AlTiV [P63/mmc] by r²SCAN -> ε_1 at 633 nm 13, imaginary permittivity ε″ at 633 nm 30
Fe13Ni3 [Amm2] by r²SCAN -> average energy of a set of vacancies 1.76 eV
AgAu2BaSn [I-4m2] by r²SCAN -> minimum Au–Au interatomic distance 2.76 angstrom, d_NN(Ag–Au) 2.82 angstrom, d_NN(Au–Sn) 2.82 angstrom, d_NN(Ba–Au) 3.51 angstrom
Cs2HfLi2Se4 [C222] by vdW-DF2 -> volume per atom 33.9 Å3/atom
AsSSe [P21] by r2SCAN+rVV10 -> d_NN(As–S) 2.26 angstrom, minimum Se–Se interatomic distance 2.33 angstrom
LaO9Ta3 [Pnma], Ta self-interstitial by r2SCAN with HSE06 band edges (remark: further charges may be stable) -> emission FWHM at 300 K for hole capture in charge state +3 0.59 eV
Au3FrS2 [P-3m1] by HSE06 -> calculated min. direct gap 2.83 eV, calculated band gap with SOC 2.53 eV, calculated SOC-corrected minimum direct gap 2.53 eV
HfMnO4 [P2/c] by r2SCAN+U shifted to the HSE06 gap -> long-wavelength index of refraction 2.38, clamped-ion dielectric permittivity ε(∞) 5.66, optical constant n at 589 nm 2.49, birefringence Δn at long wavelengths 0.132, double refraction for 589 nm light 0.150, Abbe number 17
monoclinic aluminum orthoniobate [C2/m], neutral vacant Al site, Al-rich by r²SCAN -> ΔE_f 12.48 eV
Au2GaY3 [P4/mmm] by HSE12s -> wavenumber of the lowest-lying optical phonon at the Brillouin zone centre (negative if imaginary) 48.35 1/cm
C12H22CdCl2N4S2 [P-1] by r2SCAN+rVV10 -> electron effective mass m_n* (density of states) 5.1 m_0, N_c at 300 K 2.9e+20 per cm³, energy separation to the next conduction band 0.51 eV, hole effective mass m_p* 12 m_0, m_h* (DOS) 9.6 m_0, N_v at 300 K 7.5e+20 per cm³
ordered Ba0.5Sr0.5SeO3 [R-3], neutral H interstitial defect, 30-atom cell, from the pure elements by PBEsol -> ΔE_f 0.48 eV
AuFe4Ti [F-43m] by r²SCAN -> magnetization M 1.47 Bohr magnetons per atom
PRhSe [Pmn21] by r²SCAN -> Pugh ratio (K/G) 1.75, longitudinal sound velocity v_L 6.26 km s⁻¹, shear wave velocity 3.57 km s⁻¹, average elastic wave velocity v_m 3.96 km s⁻¹, Debye temperature 459 K, minimum phonon thermal conductivity 1.1 W m⁻¹ K⁻¹
GaGdPd2(110) slab [Pnma] by r²SCAN -> vacuum work function 3.97 eV
CuIn2Pd4Sr [R-3m] by r²SCAN -> perceptual lightness L* 80, a* 2, b* 9, chroma in the CIE L*a*b* colour space 9